r2SCAN meta-GGA run on Au₆AgHf (C2/m) finished: ε_2 at 0.5 eV excluding the intraband (Drude) term = 65, ε_2 at 0.75 eV excluding the intraband (Drude) term = 45, ε_2 at 1 eV excluding the intraband (Drude) term = 32, ε_2 at 1.25 eV excluding the intraband (Drude) term = 33, ε_2 at 1.5 eV excluding the intraband (Drude) term = 24, ε_2 at 2 eV excluding the intraband (Drude) term = 17
HSE06 hybrid DFT run on diamond (carbon), O–As defect pair (O_C–As_C) (remark: As_C–O_C(-1) is lower with its parts further apart) finished: binding energy of the complex (E_F at the CBM, positive = bound) = 5.29 eV
r2SCAN meta-GGA run on La6NiRhIn2 (P-1) finished: second-order elastic constant C11 = 63.8 GPa, second-order elastic constant C12 = 37.8 GPa, second-order elastic constant C13 = 31.3 GPa, second-order elastic constant C22 = 63.5 GPa, second-order elastic constant C23 = 41.9 GPa, second-order elastic constant C33 = 62.4 GPa
r2SCAN meta-GGA run on Mn₉Zn₉N₁₇ (P3m1) finished: K_0 = 197 GPa
LDA (VWN) run on ordered Ga₀.₅Al₀.₅P₀.₅As₀.₅ (P3m1) finished: average electron effective mass = 0.09 m_e
r2SCAN meta-GGA run on Cs2POF5 (I4mm) finished: min. optical phonon freq. at Γ (imag. as negative) = 61.61 cm⁻¹, mean clamped-ion dielectric constant = 2.050, n_avg (long-wavelength limit, mean over directions) = 1.432, birefringence Δn (n_e − n_o) = -0.003
r2SCAN meta-GGA run on Ru₆NbY₅ (Immm) finished: unscreened Drude plasma frequency ħω_p = 5.40 eV, unscreened plasma energy (minimum over polarisation directions) = 5.14 eV, energy of the lowest plasmon mode = 11.67 eV, solar absorptance of an opaque sample = 43 %, luminous transmittance of a 10 nm thick film = 29 %, hyperbolic window width = 0.00 eV
r2SCAN meta-GGA run on Y4Sc5Zr2Rh9B16 (P-6m2) finished: mass density = 6.78 g/cm^3, decomposition energy (negative if stable) = 44 meV/atom, cohesion energy = 6.30 eV/atom, DOS at E_F = 0.40 per eV per atom
r2SCAN meta-GGA run on Pt2Cu3Ga (Pmm2) finished: ρλ product along the least favorable axis = 14.3 ×10⁻¹⁶ Ω m²
r2SCAN+U run on NpInCsF₆ (P312) finished: formation enthalpy = -3.2 eV/atom
HSE06 hybrid DFT run on Rb2AgYF6 (P21/c) finished: calculated VBM–CBM gap = 5.1 eV
r2SCAN+rVV10 run on GaC3NH12 (R3m) finished: E_above_hull = 195 meV/atom, cohesion energy = 3.59 eV/atom, mass density = 1.41 g/cm^3